C10H6Br2AgCl4N2 (P-1, #2) (under 1 GPa) was studied in MS1, where its theoretical bandgap equals 0.0 eV. Within r²SCAN+rVV10, Ba3TeSe2 (P-3m1, #164) (at T = 600 K) is found to have a phonon frequency below which 50% of the heat is carried of 49 1/cm and a phonon frequency below which 90% of the heat is carried of 86 1/cm. PtMoSe4 (C2/m, #12) was studied in DFT-LDA, where its average DOS within approximately ±0.2 eV of the Fermi level equals 0.546 states/eV per atom. Within r²SCAN, Sc7O2N5 (R-3m, #166) is found to have a heat of formation of -2.5 eV per atom. MoOF (P3m1) was studied in r²SCAN+U+rVV10, where its mean atomic spin moment of molybdenum including its induced spin density equals 3 μ_B. Ag2HgSiSe4 (I-42m, #121) was studied in r²SCAN+rVV10, where its EFG Vzz (Ag) equals -4.21 ×10²¹ V/m², its silver electric field gradient (EFG) asymmetry parameter equals 0.00, its silicon electric field gradient (EFG) asymmetry parameter equals 0.00, its EFG Vzz (Se) equals 22.8 ×10²¹ V/m² and its selenium electric field gradient (EFG) asymmetry parameter equals 0.84. Rb3TeO4F (P-43m) was studied in r²SCAN, where its E above hull equals 18 meV per atom, its cohesive energy per atom equals 3.66 eV per atom, its theoretical density equals 3.78 g cm⁻³ and its formation energy E_f calculated with spin–orbit coupling (SOC) equals -1.794 eV per atom. Within r²SCAN+rVV10, LaRh4Bi12 (Im-3) (remark: metallic, and in good metals electrons carry most of the heat) is found to have a bulk modulus divided by modulus of rigidity of 2.57, a longitudinal wave velocity of 3.35 km s⁻¹, a transverse sound velocity of 1.70 km s⁻¹, an average speed of sound of 1.90 km s⁻¹, a T_Debye of 188 K and a minimum lattice thermal conductivity κ_min of 0.42 W/m·K. Within r²SCAN, spinel MnCr2S4(311) is found to have a surface energy σ of 1.0 J/m^2. LaRu2Ga3 (Cmcm) was studied in r²SCAN, where its EFG Vzz (La) equals -11.7 ×10²¹ V/m², its lanthanum electric field gradient (EFG) asymmetry parameter equals 0.65, its abs(CQ) for La equals 58.4 MHz, its maximum lanthanum nuclear quadrupole resonance (NQR) frequency equals 12.0 MHz, its EFG Vzz (Ru) equals -8.06 ×10²¹ V/m² and its ruthenium electric field gradient (EFG) asymmetry parameter equals 0.45. LaYV2O8 (I-4m2, #119) was studied in GGA-PBEsol, where its bulk elastic modulus equals 125 GPa. Ag6AuF12 (P-1, #2) was studied in r²SCAN, where its theoretical dE_g^dir/d ln V equals 1.10 eV, its log-log slope of magnetic moment versus volume equals -1.78 and its B equals 43.5 GPa. Within r²SCAN, NaAl5Ti2O12 (Pbam, #55) is found to have a shear modulus μ of 99 GPa and a tensile modulus of 250 GPa. C5H4CuNS (C2/c) was studied in r²SCAN+rVV10, where its E above hull equals 215 meV per atom, its cohesive energy per atom equals 4.98 eV per atom and its theoretical density equals 2.10 g cm⁻³. Within r²SCAN, Ta2VRu (P4/mmm) is found to have an unscreened intraband plasma energy of 5.15 eV, an unscreened plasma energy (minimum over polarisation directions) of 4.35 eV, a lowest plasmon energy ħω_pl of 16.08 eV, a solar absorptance of an opaque sample of 39 %, a VLT (10 nm film) of 21 % and a width of the hyperbolic region of 0.00 eV. MnIr5Al6 (Cmmm, #65) was studied in r²SCAN, where its magnetic moment per atom equals 0.0 μB per atom. Within r²SCAN, Mo4N3 (Imm2, #44) is found to have a theoretical density of 9.27 g cm⁻³, an E_compound − E_competing phases of 2 meV per atom and a D(EF) of 0.41 per eV per atom. Mg6Cu2Ag (Immm) was studied in r²SCAN, where its unscreened intraband plasma energy equals 5.10 eV, its unscreened plasma energy (minimum over polarisation directions) equals 4.77 eV, its lowest plasmon energy ħω_pl equals 10.66 eV, its Q_LSP (−ε′/ε″) at 633 nm equals 1.9, its solar absorptance of an opaque sample equals 16 % and its VLT (10 nm film) equals 25 %. Rb3TmY2Se6 (C2/m, #12) was studied in HSE (remark: 4f levels left out), where its theoretical smallest direct gap equals 3.29 eV. Within r²SCAN, CaTiGeO5 (C2/c, #15) is found to have a band-gap shift per unit pressure of 25.0 meV/GPa, a theoretical band gap volume deformation potential of -2.95 eV, a theoretical dE_g^dir/d ln V of -0.98 eV and a B of 118 GPa. Within r²SCAN, Be2Ge2As3P (C2) (at 600 K) is found to have a phonon frequency at 50% of cumulative κ_lat (grain size 100 nm) of 83 1/cm and a phonon frequency at 90% of cumulative κ_lat (grain size 100 nm) of 149 1/cm. Within r²SCAN, Ca2ZnGa7 (P-4m2) is found to have an EFG Vzz (Ca) of 0.95 ×10²¹ V/m², a calcium electric field gradient (EFG) asymmetry parameter of 0.50, an abs(CQ) for Ca of 0.934 MHz, a maximum calcium nuclear quadrupole resonance (NQR) frequency of 0.195 MHz, an EFG Vzz (Zn) of -4.11 ×10²¹ V/m² and a zinc electric field gradient (EFG) asymmetry parameter of 0.00. Ag2MoO5 (C2/c) was studied in r²SCAN, where its energy offset ΔE to the next same-spin valence band equals 0.28 eV. LaAuCo2 (R3m, #160) was studied in SevenNet-0 (machine-learned potential), where its volume per atom equals 19 Å³/atom. Y3CoAlS7 (P63) was studied in r²SCAN, where its magnetic moment per atom equals 0.0 μB per atom. Bi3AsSe3Te3 (R3m) was studied in optB86b-vdW, where its theoretical minimum vertical band gap equals 0.391 eV. Sr2Ag3Au (Fmmm, #69) was studied in r²SCAN, where its volume-normalized absorption cross section of a small nanosphere in water (400–700 nm) equals 30 μm²/μm³ and its volume-normalized absorption cross section of a small nanosphere in water (700–1350 nm) equals 10 μm²/μm³. BiSb5 (Cc, #9) was studied in r²SCAN+rVV10, where its heat of formation equals 0.0 eV per atom. Zn4FeSe5 (Cm) was studied in r²SCAN, where its magnetic transition temperature from mean-field theory (MFT) equals 258 K and its Curie–Weiss temperature equals -264 K. Cu_{i} in CaCuAs (P6_3/mmc, #194) (Δμ at the growth limit of lowest defect ΔHf) was studied in r²SCAN with HSE06 band edges, where its charge-state +1 formation energy (EF at the VB maximum) equals 2.25 eV, its charge-state -1 formation energy (EF at the VB maximum) equals 2.53 eV, its charge-state -2 formation energy (EF at the VB maximum) equals 3.26 eV and its charge-state -3 formation energy (EF at the VB maximum) equals 4.28 eV. ZnGeAsP (R3m, #160) was studied in r²SCAN, where its volume per atom equals 21 Å³/atom. Within r²SCAN, a dilute V solute in MnFeGe (P-3m1) (remark: it replaces Mn) is found to have an E_sol at the solubility limit of 0.10 eV, a solute misfit volume of -0.7 Å³ per solute atom and an impurity moment μ_imp of -2.0 μ_B.